Calculated properties

Task: estimate the r2SCAN + spin-orbit coupling result for holes in CaPtSi (P213) (remark: The undoped crystal's own electrons and holes change the coefficient by 10 μV/K or more up to 10²¹ per cm³ at 300 K, up to 10²¹ at 600 K and up to 10²¹ at 900 K, and the second set's often at heavier doping and lower temperature too. Those values hang on the overlap, and on giving electrons and holes the same relaxation time. HSE06 gives these bands no gap).
Answer: maximum PF/τ at 300 K 1.1 ×10¹⁰ W/(m K² s), maximum PF/τ at 600 K 4.3 ×10¹⁰ W/(m K² s) and maximum PF/τ at 900 K 9.5 ×10¹⁰ W/(m K² s)

Task: estimate the HSE06 + spin-orbit coupling result for holes in rhombohedral ordered Mg0.5Hg0.5Se0.5S0.5 (R3m).
Answer: max. power factor/τ (Seebeck magnitude ≥ 100 μV/K, T = 600 K) 15 ×10¹⁰ W/(m K² s)